DFT results

Zn8Se3Te5 (P3m1) by r2SCAN meta-GGA (remark: without LO-TO splitting) → highest phonon wavenumber at q = 0 (without LO–TO splitting) 231 cm^-1
Cr3Si-type Mo3Si by HISS (remark: without LO-TO splitting) → highest phonon wavenumber at q = 0 (without LO–TO splitting) 358 cm^-1
triclinic La4MgTi3O12 (P-1, #2) by r2SCAN+U (remark: without LO-TO splitting) → highest phonon wavenumber at q = 0 (without LO–TO splitting) 675 cm^-1
Cs2BaCd2Se4 (C2/m), +3.6% uniaxial strain along [100], other dimensions held by r2SCAN meta-GGA (remark: without LO-TO splitting) → highest phonon wavenumber at q = 0 (without LO–TO splitting) 189 cm^-1
cubic Sr19In8N7 (Fm-3m, #225) by r2SCAN+rVV10 (remark: has imaginary modes; without LO-TO splitting) → highest phonon wavenumber at q = 0 (without LO–TO splitting) 461 cm^-1
tetragonal Ta2Pb (I4/mmm, #139) by HSE06 hybrid DFT (remark: without LO-TO splitting) → highest phonon wavenumber at q = 0 (without LO–TO splitting) 165 cm^-1
InAl2P2As (P3m1) by GFN1-xTB (tight binding) (remark: without LO-TO splitting) → highest phonon wavenumber at q = 0 (without LO–TO splitting) 419 cm^-1
TaW2S2Se4 (P3m1) by rVV10 (remark: without LO-TO splitting) → highest phonon wavenumber at q = 0 (without LO–TO splitting) 355 cm^-1